| Crystal | Space group | Functional | Remark | Result |
|---|---|---|---|---|
| PbAu2F8 | I-4 | r²SCAN | - | volume of the conventional unit cell (44 atoms) 675.4 Å³ |
| FePd2Pt | P4/mmm | EAM (force field) | - | cell volume (Z = 1) 55.39 Å³ |
| SrCaRu2Si2 | P4mm | rev-vdW-DF2 | - | unit cell volume 127.6 Å³; number of formula units Z 1; volume per atom 21.26 Å³ |
| La4Ti3O12 | R-3 | GGA-PBE | - | cell volume (hexagonal axes) 719.1 Å³; number of formula units Z 3 |
| Mg3HfTi2N6 | C2/m | r²SCAN | - | cell volume 246.4 Å³; number of atoms in the cell 24 |
| TaNbN | P4/nmm | GGA-PBEsol | - | conventional cell volume 76.97 Å³; number of atoms in the cell 6 |
| CaCrSb | P4/nmm | r²SCANh | - | unit cell volume (Z = 2) 150.0 Å³ |
| SrLaOs2N4 | P4/mmm | r²SCAN | - | unit cell volume 115.2 Å³; number of formula units Z 1; volume per atom 14.40 Å³ |
| Bi2CdS4 | C2/m | r²SCAN+D3 | - | unit cell volume (Z = 4) 681.5 Å³ |
| Ag2Ga2TeS3 | C2 | PET-OMAD-S+D3(BJ) (machine-learned potential) | - | unit cell volume 354.1 Å³; number of atoms in the cell 16 |
| V4SeS3 | Pm | GGA-PBEsol | - | unit cell volume 108.4 Å³; number of formula units Z 1; volume per atom 13.55 Å³ |
| CdSnAs2 | P-4m2 | MS-PBEl | - | unit cell volume (4 atoms) 115.0 Å³ |
| Sn3Si4Ge7 | R3m | GGA-PBEsol | - | unit cell volume (hexagonal axes) 1019 Å³; number of formula units Z 3; volume per atom 24.26 Å³ |
| Li7O2 | P21/m | r²SCAN | - | cell volume V (18 atoms) 221.6 Å³; volume per atom 12.31 Å³ |
| PdNi2In | P4/mmm | r²SCAN+rVV10 | - | unit-cell volume (Z = 1) 54.67 Å³ |
| Hf3AlN | Cmcm | r²SCAN | - | cell volume V (20 atoms) 332.4 Å³; volume per atom 16.62 Å³ |
| TbNb6Sn6 | P6/mmm | r²SCAN | - | conventional cell volume 278.1 Å³; number of atoms in the cell 13 |
| Ca3Ni4As4 | P-6m2 | r²SCAN | - | volume of the unit cell (Z = 1) 228.4 Å³ |
| YAl3In2N6 | P3m1 | r²SCAN | - | unit cell volume (12 atoms) 129.0 Å³ |
| Sc2InY2N5 | C2/m | HISS | - | cell volume V 255.2 Å³; number of atoms in the cell 20 |
| white tin (Sn) | - | GGA-PBE | - | volume of the unit cell (4 atoms) 113.5 Å³ |
| delafossite YCuO2 | R-3m | r²SCAN | - | unit cell volume (hexagonal axes) 184.0 Å³; number of formula units Z 3; volume per atom 15.33 Å³ |
| NbWO5 | Pmmm | GGA-PBEsol | doubtful | cell volume V (14 atoms) 187.9 Å³; volume per atom 13.42 Å³ |
| ScAgZn2 | Fm-3m | SevenNet-l3i5 (machine-learned potential) | - | unit-cell volume 272.6 Å³; number of atoms in the cell 16 |